The P self-interstitial in ordered InAs₀.₈₇₅P₀.₁₂₅ (space group F4̄3m, No. 216) was studied in r2SCAN+rVV10 with HSE06 band edges, where its trap level E_t − E_v (+/0) equals 0.32 eV and its trap depth E_c − E_t (+/0) equals 0.22 eV.

Sc₂Ti₃Ge₄ (scandium titanium germanide) (space group P2₁/c, No. 14) was studied in DFT (r2SCAN), where its intermediate-to-maximum principal plasma frequency ratio equals 0.91, its solar absorptance of a flat surface equals 50 %, its visible light transmittance of a film 10 nm thick equals 27 %, its −ε_1/ε_2 at 633 nm equals 0.00, its reflectance R at λ = 633 nm equals 47 % and its reflectance contrast between polarisations at 633 nm equals 1 points.

In-site Cr in amorphous InGaZnO₄ was studied in hybrid DFT (HSE06) (remark: this method failed its lab check; a learned potential made the glass; often metastable), where its std. dev. of the 0/-1 charge transition level (above VBM, over sites) equals 0.28 eV.

Pm-3m TmAu(100) on I-42d ZnGeP2(100) was studied in r2SCAN+rVV10 (remark: this method failed a lab check: work of separation), where its separation work equals 2.81 J m-2.

Within DFT (r2SCAN), the Ti-Rh-Bi compound Ti₆RhBi₂ (space group P6̄2m, No. 189) is found to have a volume of 19 Å³ per atom.

Ca₂Zn₂Si₃ (calcium zinc silicide) (space group Cmcm, No. 63) was studied in DFT (r2SCAN), where its N(E_F) equals 0.20 per eV per atom.

Within DFT (r2SCAN), quartz-type aluminum arsenate is found to have a phonon contribution to the Helmholtz free energy (T = 50 K) of 86 meV atom⁻¹, a phonon contribution to the Helmholtz free energy (T = 100 K) of 85 meV atom⁻¹, a phonon contribution to the Helmholtz free energy (T = 200 K) of 76 meV atom⁻¹, a phonon contribution to the Helmholtz free energy (T = 298 K) of 61 meV atom⁻¹, a phonon contribution to the Helmholtz free energy (T = 600 K) of -16 meV atom⁻¹ and a phonon contribution to the Helmholtz free energy (T = 1000 K) of -171 meV atom⁻¹.

Within DFT (PBEsol), CdSe₂TeZn₂ (space group Cmc2₁, No. 36) is found to have a calculated lowest direct bandgap of 0.944 eV.